Simulation summary

Task: estimate the r²SCAN result for scandium monobismuthide (Fm-3m).
Answer: unit cell volume (Z = 4) 218.3 Å³ and volume per atom 27.29 Å³

Task: estimate the r²SCAN result for YMgAuGa (F-43m).
Answer: unit cell volume 325.4 Å³, number of formula units Z 4 and volume per atom 20.34 Å³

Q: What does PBE give for NaZnGe (P63/mmc)?
A: The unit cell volume is 120.9 Å³ and the number of formula units Z is 2.

Q: What does r2SCAN+rVV10 give for Mg3Te2Se (Cmc2_1)?
A: The cell volume V (24 atoms) is 737.8 Å³.

Task: estimate the HSE06 result for Ga3AlN4 (Pmn21).
Answer: cell volume V 177.9 Å³ and number of formula units Z 2

Task: estimate the r²SCAN result for AlN3 (C2).
Answer: unit cell volume 2148 Å³, number of formula units Z 8 and volume per atom 67.11 Å³

Q: What does r²SCAN give for NbZr3Sc4N8 (I4/mmm)?
A: The volume of the conventional unit cell is 367.4 Å³ and the number of atoms in the cell is 32.

Q: What does r2SCAN+SOC give for Zr2CdC (P63/mmc)?
A: The unit cell volume is 146.8 Å³ and the number of atoms in the cell is 8.